Computed values

When cubic CsSnBr3 [Pm-3m] is calculated with r2SCAN, the conventional cell volume is 199.5 Å³ and the number of atoms in the cell is 5. When monoclinic lanthanum tantalum rhenium oxide La3TaReO10 [#8] is calculated with r2SCAN, the conventional cell volume is 420.3 Å³, the number of formula units Z is 2 and the volume per atom is 14.01 Å³.